Simulation summary

At the r²SCAN+U level, Ca1 F6 Fe1 Mn1 (P4$_2$nm) (temp. 300 K) shows a cubic-to-harmonic force ratio in percent at classical thermal displacements of 24, a percent of heat-carrying phonon scattering due to four-phonon processes of 22 and a coherence contribution to lattice thermal conductivity in percent of 23.

At the r2SCAN level, β-alane (temp. 300 K) shows a cubic-to-harmonic force ratio in percent at classical thermal displacements of 19, a percent of heat-carrying phonon scattering due to four-phonon processes of 5 and a coherence contribution to lattice thermal conductivity in percent of 1.